{"compound": "Ga3PAs2", "space_group": "Cmc21", "method": "r2SCAN meta-GGA", "unit cell volume (Z = 4) [Å³]": 525.1}
{"compound": "rock-salt indium nitride", "method": "r2SCAN meta-GGA", "unit cell volume (Z = 4) [Å³]": 100.9}
{"compound": "PbLaAlTiO6", "space_group": "R3", "method": "r2SCAN meta-GGA", "volume of the conventional unit cell (hexagonal axes) [Å³]": 345.9, "number of atoms in the cell": 30, "volume per atom [Å³]": 11.53}
{"compound": "Bi₂O₃ (bismuth oxide)", "space_group": "Fdd2", "method": "r2SCAN meta-GGA", "volume of the conventional unit cell (Z = 8) [Å³]": 711.4}
{"compound": "NaLaSn2O6", "space_group": "R3", "method": "r2SCAN meta-GGA", "remark": "doubtful", "unit cell volume (hexagonal axes, Z = 3) [Å³]": 384.6}
{"compound": "TaNb₄ZrGe₄", "space_group": "P4/m", "method": "r2SCAN meta-GGA", "unit cell volume [Å³]": 170.5, "number of atoms in the cell": 10}
{"compound": "BiO₂ (bismuth dioxide)", "space_group": "P6₃/mmc", "method": "r2SCAN meta-GGA", "unit cell volume [Å³]": 433.6, "number of atoms in the cell": 12}
{"compound": "B₄P₂AsSb", "space_group": "P3m1", "method": "r2SCAN meta-GGA", "volume of the unit cell [Å³]": 109.8, "number of atoms in the cell": 8}
{"compound": "Mo₆Cr₅Nb", "space_group": "Immm", "method": "PET-OMat-S (machine-learned potential)", "volume of the conventional unit cell (Z = 2) [Å³]": 342.7, "volume per atom [Å³]": 14.28}
{"compound": "MoSnS₄", "space_group": "Pmma", "method": "GGA-PBEsol", "remark": "doubtful: the cell's symmetry or starting geometry may have kept it from a lower structure", "volume of the conventional unit cell [Å³]": 231.6, "number of atoms in the cell": 12}
{"compound": "GeO₂ (germanium dioxide)", "space_group": "I4₁/amd", "method": "PET-OMat-S+D3(BJ) (machine-learned potential)", "volume of the unit cell [Å³]": 127.8, "number of atoms in the cell": 12, "volume per atom [Å³]": 10.65}
{"compound": "Al2InGaSb4", "space_group": "P-42m", "method": "r2SCAN meta-GGA", "volume of the conventional unit cell [Å³]": 245.6, "number of atoms in the cell": 8}